Crystal	Symmetry	System	Method	Energy of cleavage [J/m²]
ErSCl	Pmmn	sheet, 1 layer	PET-OMat-S+D3(BJ) (machine-learned potential)	0.26
Ga2In2S3Se	Cm, No. 8	two-dimensional crystal, thickness of 2 layers	SevenNet-0+D3(BJ) (machine-learned potential)	0.30
S7Se3Sn3Zr2	Cm, No. 8	two-dimensional crystal, 1 layer thick	r2SCAN+D3(BJ)	0.30
HfS4Sn	Pmc21, No. 26	two-dimensional crystal, 1 layer thick	rVV10	0.34
AsSe2	C2	sheet, 1 layer	r2SCAN+D3(BJ)	0.30
InSe3Y	P3m1, No. 156	two-dimensional crystal, thickness of 2 layers	r2SCAN+D3(BJ)	0.49
NbS2	R3m	sheet, 4 layers	vdW-DF2	0.40
Br6Li2Pt	P-31m, No. 162	two-dimensional crystal, thickness of 2 layers	MACE-MPA-0+D3(BJ) (machine-learned potential)	0.19